r²SCAN run on PbHgO3 (space group R-3) finished: unit cell volume (hexagonal axes) = 435.3 Å³, number of formula units Z = 6
r²SCAN run on Sc2TaFe (space group Imm2) finished: volume of the unit cell (Z = 2) = 147.4 Å³
r2SCAN+rVV10 run on LiTl2CmCl6 (space group P-1) finished: unit cell volume (20 atoms) = 536.8 Å³
r2SCAN+SOC run on Ag6CdGa (space group P4/mmm) finished: unit cell volume = 139.2 Å³, number of atoms in the cell = 8, volume per atom = 17.40 Å³
r²SCAN run on LaSiGeNbO8 (space group I-4m2) finished: unit cell volume (24 atoms) = 293.8 Å³, volume per atom = 12.24 Å³
r²SCAN run on ZrVCr (space group Imma) finished: volume of the unit cell = 197.8 Å³, number of formula units Z = 4, volume per atom = 16.48 Å³
r²SCAN run on Nb4SiC3 MAX phase finished: volume of the unit cell (Z = 2) = 201.3 Å³, volume per atom = 12.58 Å³
HISS run on TaMnIrTl (space group F-43m) finished: volume of the conventional unit cell (Z = 4) = 251.5 Å³, volume per atom = 15.72 Å³
r²SCAN run on Ba2LaNbO6 (space group P2_1/c) finished: unit cell volume (Z = 2) = 323.8 Å³
r²SCAN run on Na2HgTl3Bi2 (space group Cmmm) finished: volume of the conventional unit cell = 452.5 Å³, number of formula units Z = 2
LDA run on Sn2S3Se (space group Cm) finished: unit cell volume = 267.3 Å³, number of atoms in the cell = 12, volume per atom = 22.28 Å³
r²SCAN run on RbSrBO3 (space group P213) finished: volume of the unit cell = 458.2 Å³, number of atoms in the cell = 24